DFT results

CrNiRh (Imm2, No. 44) by r2SCAN → maximum sphere-projected spin moment 2.50 Bohr magnetons
B20 PtAl (P2_13, No. 198), evaluated at temperature T = 600 K by r2SCAN (remark: metallic, and in good metals electrons carry most of the heat; by r2SCAN, their part is 32 W/(m K) at 300 K; the lattice part leaves out scattering by electrons, so may be too high) → phonon thermal conductivity (κph) 3.0 W/mK, monoisotopic lattice thermal conductivity 3.0 W/mK, lattice thermal conductivity at a crystallite size of 100 nm 2.4 W/mK, phonon thermal diffusivity 1.1 mm²/s, volumetric specific heat at constant volume 2.79 MJ/(m³ K), heat-capacity-weighted anharmonic phonon linewidth as a percentage of frequency 2.7
CuSCO3F3 (R-3) by HSE06+D3(BJ) → volume per atom 12.8 Å³ per atom
GeS2 (P42/nmc) by HSE06 → calculated Eg^dir 2.46 eV
RuFeSi (Cmcm, No. 63), Co substitutional on Fe, 12.5% Co doping by r2SCAN → near-Fermi-level density of states (DOS, window half-width ≈ 0.4 eV) 0.631 states/eV per atom, DOS spin polarization near EF -44.99 %, net spin magnetisation per cell 21.22 Bohr magnetons, largest atomic spin magnetic moment 2.550 Bohr magnetons
Ga2TeSeS (Cc, No. 9) by HSE06 → calculated Eg^dir 1.14 eV, bandgap calculated with spin–orbit coupling (SOC) 1.09 eV, calculated minimum direct band gap with spin-orbit coupling 1.12 eV
CaP4O11 (Cmce, No. 64), H interstitial by r²SCAN with HSE06 band edges → (-1/+1) defect level above the top of the valence band 3.99 eV, (-1/+1) defect level below the bottom of the conduction band 3.41 eV
NaCr5Se8 (C2/m, No. 12) by r²SCAN + SOC → spin magnetisation 0.58 T
CuCdO2 (I4_1/amd, No. 141) by r²SCAN+U → calculated Eg 1.04 eV
Y2Au2Al (P4/mbm, No. 127) by r2SCAN → DOS at the Fermi level 0.65 per eV per atom
CuAl0.233Rh0.767O2 (R-3m), random alloy by HSE06 → bandgap calculated with spin–orbit coupling (SOC) 2.55 eV
NaLiSeO4 (I-4) by PBEsol (remark: without LO-TO splitting) → top zone-centre optical mode 843 cm⁻¹
CsVCl3 (P63/mmc) by r²SCAN + SOC → orbital magnetic moment of vanadium with spins along c -0.023 Bohr magnetons, local orbital moment on V for spin quantisation along the a axis -0.021 Bohr magnetons
Al2NP (Pmn2_1, No. 31) by r2SCAN → bulk modulus K 125 GPa
HoCo2Si2 (I4/mmm) by r2SCAN → plasma frequency 4.1 eV, rms Fermi velocity 0.47 ×10⁶ m/s, Allen–Dynes logarithmically averaged phonon energy 24 meV, ħω̄_2 32 meV, product λ⟨ω²⟩ of electron-phonon coupling strength and mean-square phonon energy 180 meV², phonon energy ħω where cumulative λ(ω) reaches λ/2 25 meV
Sr2(CN2)F2 (P-3m1, No. 164), electrons as charge carriers by HSE06 + SOC → 600 K Seebeck coefficient when doped to 1e+18 carriers per cubic centimeter -525 μV/K, 600 K Seebeck coefficient when doped to 1e+19 carriers per cubic centimeter -328 μV/K, 600 K Seebeck coefficient when doped to 1e+20 carriers per cubic centimeter -148 μV/K, 600 K Seebeck coefficient when doped to 1e+21 carriers per cubic centimeter -38 μV/K
BaAgP3O9 (P2_12_12_1, No. 19) by r2SCAN (remark: signs depend on the cell's orientation) → SHG coefficient d14 0.11 pm/V
NbPd2 (Immm, No. 71), W substitutional on Nb, 11.1% W doping by HSE12s → near-Fermi-level density of states (DOS, window half-width ≈ 0.4 eV) 0.493 states/eV per atom
Ca4LuO(BO3)3 (Cm, No. 8) by r2SCAN → powder SHG coefficient 1.42 pm/V, largest nonlinear optical coefficient d with fundamental and second harmonic polarised in the same direction 2.12 pm/V, nonlinear optical Miller delta δM 0.167 pm/V
YCu2O4 (C2/c, No. 15) by r2SCAN → square root of the per-axis mean-square displacement (MSD) of Y at 298 K 0.064 Å, square root of the per-axis mean-square displacement (MSD) of Cu at 298 K 0.065 Å, square root of the per-axis mean-square displacement (MSD) of O at 298 K 0.074 Å
Ba3SeF3 (R-3) by r²SCAN+rVV10 → ω_max 302 cm⁻¹, highest zone-centre LO frequency 300 cm⁻¹, mean phonon frequency 140 cm⁻¹, Debye temp. (from avg. phonon frequency) 268 K, max. phononic bandgap width 0 cm⁻¹, zero-point energy correction 25.9 meV atom⁻¹
MgAl2O4 spinel, evaluated at temperature T = 300 K by r2SCAN → third-order anharmonic force in classically sampled thermal configurations as a percent of the harmonic force 12, four-phonon share of heat-carrying phonon scattering in per cent 3, 100 × κC/(κP + κC) 3
LiSrGaN2 (P2_1/c, No. 14) by r2SCAN → total magnetic moment per atom 0.00 Bohr magnetons per atom
Ba2La2O5 (Pnma, No. 62) by HSE06 → ε∞ 3.59, refractive index (RI) 1.90, birefringence 0.010, normal-incidence reflectance below the band gap 0.096, electronic polarizability 20.6 Å³ per formula unit
α-Co2Si(100) with a H-phase Ti2AlN(0001) overlayer by r²SCAN+rVV10 → W_sep 5.47 J m-2, shortest distance across the interface 2.15 Å, contact potential difference Φ(film) − Φ(substrate) 0.817 eV
Cu2TiSe3 (P2_1/m, No. 11) by HSE06 → calculated Eg 0.90 eV
SmPd2Al3 (P6/mmm, No. 191) by r2SCAN → ρ 6.91 g/cc, energy above the convex hull of competing phases -50 meV atom⁻¹, Fermi-level density of states 0.40 per eV per atom
P-6m2 MoP(0001) on P6/mmm YCo5(0001) by r²SCAN+rVV10 → W_sep 4.89 J m-2, shortest distance across the interface 2.34 Å, contact potential difference Φ(film) − Φ(substrate) -0.254 eV
NiCu4Zn (C2/m, No. 12) by r2SCAN → ε2^inter(0.5 eV) 57, ε2^inter(0.75 eV) 20, ε2^inter(1 eV) 17, ε2^inter(1.25 eV) 17, ε2^inter(1.5 eV) 16, ε2^inter(2 eV) 17
Na4CdP2 (Cc, No. 9) by r2SCAN → E_f -0.45 eV/atom
Ba4InNb3O12 (Im-3m) by r2SCAN → ε2^inter(0.5 eV) 0.10, ε2^inter(0.75 eV) 1.2, ε2^inter(1 eV) 11, ε2^inter(1.25 eV) 4.0, ε2^inter(1.5 eV) 1.4, ε2^inter(2 eV) 0.07
CuAlGe (F-43m, No. 216) by PET-OMAD-S (machine-learned potential) → min. optical phonon freq. at Γ (imag. as negative) 107.5 cm⁻¹